Calculated properties

Within r²SCAN shifted to the HSE06 gap, ScVCo2Sb2 (space group Pmn21) is found to have a refractive index n (λ → ∞) of 4.35, an ε_inf of 19.0, a n at 589 nm of 5.84, a long-wavelength birefringence of 0.039, a birefringence at a wavelength of 589 nm of 0.389 and a photon energy hν at the 1 per micron onset of direct absorption of 1.52 eV.